First-principles data

[r2SCAN] Sr2Ir2CuSi3 (space group Amm2): electric field gradient Vzz at Cu = 8.46 ×10²¹ V/m², ηQ(Cu) = 0.54, magnitude of the Cu quadrupole coupling constant = 45.0 MHz, highest Cu NQR frequency = 23.6 MHz
[vdW-DF2] Hf3SSe5 (space group P31m, no. 157) (remark: without LO-TO splitting): maximum zone-center phonon frequency (no LO-TO splitting) = 266 cm^-1
[r2SCAN+U+rVV10] iron tetrafluoride (space group P2_1/c, no. 14): vertical distance between the top and bottom atoms of a layer = 2.94 Å, center-to-center distance between adjacent layers in the bulk = 4.60 Å, shortest distance between atoms in adjacent layers = 2.86 Å
[SevenNet-0 (machine-learned potential)] TaRu5Si4 (space group P4/mmm), +0.75% biaxial strain in the (110) plane: volume = 13.4 Å^3/atom
[r2SCAN shifted to the HSE06 gap] RhNb3(PO4)6 (space group R3, no. 146): refractive index extrapolated to infinite wavelength = 1.83, high-frequency dielectric constant = 3.35, n at 589 nm = 1.89, Δn(λ → ∞) = 0.007, birefringence at a wavelength of 589 nm = 0.008, V-number = 18
[r2SCAN + SOC] NbS2Cl2 (space group C2/m, no. 12): valence-band spin splitting = 0.00 meV, valence-band spin-splitting strength αv = 0.00 eV Å, conduction-electron spin splitting = 0.00 meV, linear spin-splitting coefficient of the conduction band = 0.00 eV Å
[r2SCAN with HSE06 band edges] ordered Hg0.5Cd0.5O (space group C2/m, no. 12), dysprosium-on-mercury substitution (DyHg) (remark: The perfect crystal gains by a distortion that a defect or a carrier set off in the larger supercell, so it is probably unstable at 0 K, and these numbers are for the undistorted form; 4f levels left out): transition level ε(+/0) measured from the VBM = 1.86 eV, transition level ε(+/0) measured down from the CBM = 0.07 eV
[r2SCAN] LaRhSi (space group P2_13, no. 198): Drude plasma frequency = 2.2 eV, square root of the mean-square Fermi velocity = 0.38 ×10⁶ m/s, logarithmic average phonon frequency ω_log = 12 meV, coupling-weighted RMS phonon energy = 18 meV, electron-phonon coupling constant λ times mean square phonon energy = 110 meV², phonon energy at which the cumulative electron-phonon coupling λ(ω) reaches half its total = 11 meV